First-principles data

Calculations on Li3Mn3VS8 in #166 with r2SCAN yield a Mn local moment of 3.68 μ_B and a V local moment of 1.53 μ_B.